Simulation summary

Pr2Re3Si5 [P4/mnc] by DFT-r2SCAN (remark: metallic, and in good metals electrons carry most of the heat) => bulk modulus divided by modulus of rigidity 1.85, longitudinal sound velocity 5.47 km/s, transverse sound velocity 3.07 km/s, Debye velocity 3.41 km/s, Debye temperature θ_D 391 K, amorphous limit of the lattice thermal conductivity 0.96 W/mK
CsMnRhCl6 [P312] by r2SCAN+U+rVV10 => ab-plane effective electron mass 9.0 m₀, electron effective mass m_e* along the c direction 13 m₀
zinc-blende copper(I) chloride by optB88-vdW => TO phonon frequency at Γ 144 1/cm [experimental value: zone-centre TO phonon 181 cm⁻¹ (single crystal)]
GaZnZrMg [Pmmm] by DFT-r2SCAN => single-crystal elastic constant C11 156 GPa, single-crystal elastic constant C12 74.9 GPa, single-crystal elastic constant C13 65.7 GPa, single-crystal elastic constant C22 169 GPa, single-crystal elastic constant C23 35.1 GPa, single-crystal elastic constant C33 153 GPa